KTlO (C2/m)
functional: DFT (r2SCAN)
highest hole effective mass in any crystal direction: 2.51 m_e
VB1–VB2 splitting at the VBM: 1.28 eV
minimum energy separation to the next conduction band for states near the CBM: 1.60 eV
minimum splitting between the top two valence bands near the VBM: 0.91 eV
energy of the lowest opposite-spin conduction state above the conduction band minimum: 0.00 eV
abs(Ev↑ − Ev↓): 0.00 eV

delafossite LaCuO2 (R-3m)
functional: DFT-PBE
calculated energy band gap: 2.5 eV

TiCuSiH (P4/nmm)
functional: DFT (r2SCAN)
shear modulus μ: 86 GPa
E: 218 GPa

lithium nitrate (LiNO3) (R-3c), biaxially strained by +2.4% in the (0001) plane, cell otherwise fixed
functional: HSE06@PBE
calculated minimum direct band gap: 5.591 eV

LiO3Br (R3m)
functional: DFT-PBEsol
heat of formation: -0.7 eV atom⁻¹
expt.: LiO3Br (phase not stated): formation enthalpy -0.7388 eV/atom (single crystal, 298 K)

Sc2CBr2 (R-3m)
functional: r²SCAN+rVV10
net magnetic moment μ: 0.0 μB/atom

Ag2InAlO4 (P-1), P-1 atomic arrangement
functional: SevenNet-l3i5 (machine-learned potential)
Voigt–Reuss–Hill shear modulus: 39.59 GPa
Young's modulus (Voigt–Reuss–Hill average): 107.6 GPa
frequency of the highest optical mode at Γ in the computed cell: 623.1 1/cm
configurational energy (C2/m ordering taken as zero): -11.50 meV per atom

potassium tetrafluoroaurate(III) (KAuF4) (I4/mcm), in the KBrF4 lattice
functional: HSE06@PBE
calculated minimum direct band gap: 4.609 eV

Cs2TlAlF6 (Fm-3m)
functional: DFT (r2SCAN)
heat of formation: -3.2 eV atom⁻¹

Li2CaI4 (Pmn21)
functional: r²SCAN+rVV10
calculated density: 3.73 g/cm^3
energy relative to competing phases: 41 meV per atom
cohesive energy: 3.14 eV atom⁻¹

Rb2NbO3F (I4mm)
functional: hybrid DFT (HSE06)
calculated smallest direct band-gap energy Eg,dir: 3.88 eV

PbSnSSe (R3m), (11-20) facet, film thickness 4.3 Å
functional: optB88-vdW
CBM depth below vacuum: 3.6 eV

B4Se3S3 (P63/m)
functional: r²SCAN+rVV10
heat of formation: -0.3 eV atom⁻¹

C54-titanium disilicide, (100) facet, film thickness 4.8 Å
functional: DFT-PBE
surface energy σ: 1.9 J/m2

Bi2Sb2SeTe5 (C2/m), sheet, 2 layers
functional: r²SCAN+D3(BJ)
cleavage energy: 0.3 J/m2

TiMo4B15 (R3m)
functional: DFT-PBE
energy relative to competing phases: 64 meV per atom
cohesive energy: 6.58 eV atom⁻¹

zinc monoxide (ZnO), at a pressure of 7.5 GPa
functional: GW (G0W0 from PBE)
calculated energy band gap: 1.9 eV
expt.: ZnO (P63mc) at ambient pressure: band gap 3.2 eV (300 K)

AcSBr (F-43m)
functional: r²SCAN+rVV10
volume: 31 Å3/atom

HfSnTe4 (I-4), ε_biax = -2.4% in the (001) plane
functional: PBE0@PBE
calculated minimum direct band gap: 1.793 eV

alpha-yttrium sulfofluoride
functional: DFT (r2SCAN)
calculated density: 4.77 g/cm^3
energy relative to competing phases: -16 meV per atom
expt.: density 4.79 g/cm³ (tetragonal PbFCl type, X-ray density)

Tl4SrV2O8 (I41/a)
functional: G0W0 with spin-orbit coupling
calculated energy band gap: 4.3 eV

TiWCN (P4/mmm)
functional: DFT-PBEsol
remark: doubtful
avg. Fermi velocity vF: 6.893 10⁵ m/s

Fe3AlO6 (R3m)
functional: DFT (r2SCAN)
volume: 10 Å3/atom

BaGeTe2 (R-3m)
functional: DFT (r2SCAN)
electronic dielectric constant: 11.05
min. optical phonon freq. (Γ point): -32 1/cm
maximum zone-center phonon frequency with LO-TO splitting: 152 1/cm

B2 ScPd
functional: DFT-PBE
calculated density: 6.90 g/cm^3
energy relative to competing phases: -66 meV per atom
cohesive energy: 4.81 eV atom⁻¹
N(EF): 0.68 per eV per atom

Li3InTe2I2 (R-3m)
functional: r²SCAN+rVV10
volume: 27 Å3/atom

SrZn5 (P6/mmm)
functional: PET-OMAD-S (machine-learned potential)
c44: 42.72 GPa
Poisson's ratio (Hill): 0.271
polycrystalline longitudinal sound velocity: 4.100 km/s
vt (polycrystal): 2.298 km/s
Debye temperature ΘD from the average sound velocity: 291.8 K

RhCuAl2 (P3m1)
functional: DFT-PBEsol
calculated density: 6.581 g/cm^3
mean nearest-neighbour distance: 2.502 Å
a-axis length: 2.796 Å
length of lattice vector c: 8.213 Å
average of the 12 shortest interatomic distances from the Rh site: 2.679 Å

YIrB (P42/mmc)
functional: DFT-PBE
heat of formation: -0.4 eV atom⁻¹

Ge3Te2Br2 (R-3m)
functional: r²SCAN+rVV10
highest hole effective mass in any crystal direction: 3.93 m_e
VB1–VB2 splitting at the VBM: 1.14 eV
minimum energy separation to the next conduction band for states near the CBM: 0.00 eV
minimum splitting between the top two valence bands near the VBM: 0.75 eV
mean conduction-band effective mass parallel to the layers: 0.29 m_e

YCd4BiO4 (P4/mmm)
functional: hybrid DFT (HSE06)
calculated energy band gap: 0.0 eV

Ir3S8 (R-3)
functional: DFT (r2SCAN)
largest site-resolved magnetic moment: 0.22 Bohr magnetons
net magnetization: 0.00 T
magnetic energy difference ΔE = E_other − EFM (lowest-energy other order): -17 meV per magnetic atom